Calculated properties

DFT (PBEsol) gives Mo2Ti in Cmcm a bulk modulus of 212 GPa.
DFT (r2SCAN) gives MgRhAg in P3m1 a bulk modulus of 121 GPa.